{"compound": "Mo2Se3S", "space_group": "P3m1, #156", "system": "N incorporated on the S sublattice, in the growth limit that most favours this defect", "method": "r2SCAN+rVV10 with HSE06 band edges", "formation energy at the VBM for charge state 0 [eV]": 1.67, "formation energy at the VBM for charge state -1 [eV]": 1.99}